First-principles data

Crystal; Space group; Case; Method; Remark; Result; experimental value
α-Sn; Fd-3m; at 6 GPa; LDA+SOC; -; computed band gap 0.0 eV; Sn (α, Fd-3m) at ambient pressure: band gap = 0.0 eV (300 K)
CsBr2F; P4/mmm; -; r2SCAN+rVV10; -; volume 32 Å³/atom; -
Nb2TeSe2O13; C2; (001) slab; r2SCAN+rVV10; -; "surface semilocal ionisation energy 8.96 eV; surface semilocal electron affinity 5.88 eV"; -
Ba2AgSb; Fm-3m; -; HSE06; -; computed least direct gap 0.93 eV; -
Sr3Au2O6; Pmmm; -; a fit to the RPA's screening (on r2SCAN's bands); -; inverse range of the screening 1.38 Å⁻¹; -
ordered Ta0.5Nb0.5SSe; P3m1; superlattice with 4/4 periodicity; PBE+D3(BJ); doubtful; density of states within about 0.4 eV of the Fermi level 0.654 states/eV per atom; -
LiHoO2; I4_1/amd; -; r2SCAN; -; "density 6.76 g/cm³; energy above competing phases 23 meV/atom"; -
RuIrCuAl; P4mm; -; r2SCAN; without LO-TO splitting; highest zone-center phonon 337 cm-1; -
Lu3InS6; R3; -; r2SCAN; -; "density 5.91 g/cm³; energy above competing phases 36 meV/atom; cohesive energy 5.21 eV/atom"; -
RaSrHf2O6; Cmcm; -; PBEsol; -; density 8.95 g/cm³; -
RbAuC4; R-3m; -; r2SCAN+rVV10; -; "width of the clear window above the lowest plasmon 0.40 eV; width of the hyperbolic range of photon energy 1.10 eV; chroma C* 10; lightness L* 54; redness a* -9; yellowness b* -4"; -
CdHgSSe; P3m1; -; r2SCAN+D3(BJ); -; hole mass (harmonic mean over directions) 0.127 m_e; -